Computed values

* CsLaTeCl2 in Cmcm: r2SCAN+rVV10 average partial charge on cesium by Bader partitioning 0.86 e, average partial charge on lanthanum by Bader partitioning 1.91 e, average partial charge on tellurium by Bader partitioning -1.21 e, average partial charge on chlorine by Bader partitioning -0.78 e
* BiPCl in C2/m: r2SCAN+rVV10 average partial charge on bismuth by Bader partitioning 1.20 e, average partial charge on phosphorus by Bader partitioning -0.51 e, average partial charge on chlorine by Bader partitioning -0.69 e